Simulation summary

Q: What does GGA-PBEsol give for the (112) surface of CaAg2Ge2 in I4/mmm?
A: The work function is 4.29 eV.

Task: estimate the r²SCAN result for the (01-12) surface of YbMo6Se8 in R-3 (ending in Se over half a plane of Se and Mo).
Answer: work function 5.09 eV

Q: What does r²SCAN+rVV10 give for Na$_{3}$HgBi (10-1) in P2$_{1}$/m, No. 11?
A: The work function is 2.53 eV.

Task: estimate the r²SCAN result for Mn$_{3}$B (021) in Cmcm, No. 63 (terminated by Mn over MnB).
Answer: work function 4.03 eV

Q: What does r²SCAN give for the (001) surface of LaNbO3 in Pnma?
A: The work function is 3.08 eV.

Q: What does GGA-PBEsol give for Sc$_{3}$HfCu$_{2}$ (110) in P4/mmm, No. 123 (4.5 Å film)?
A: The work function is 3.37 eV.

Task: estimate the r²SCAN result for SrAgZn (110) in Imm2, No. 44 (terminated by half a layer of Sr over Ag).
Answer: work function 2.68 eV

Q: What does r²SCAN give for BaAg (210) in Pnma, No. 62?
A: The work function is 2.42 eV.

Task: estimate the v2-sregTM result for a (101) film of Sc2Sb (about 7 Å thick).
Answer: work function 2.67 eV

Task: estimate the HSE result for the (10-10) surface of Mg3La3Pt2Pd in P-62m (6.6 Å film).
Answer: work function 2.70 eV

Q: What does r²SCAN give for Mn$_{3}$Co$_{3}$Ge$_{2}$P (10-11) in P-62m, No. 189?
A: The work function is 4.26 eV.

Q: What does r²SCAN give for the (11-22) surface of Nb2AlB6 in P6/mmm?
A: The work function is 4.56 eV.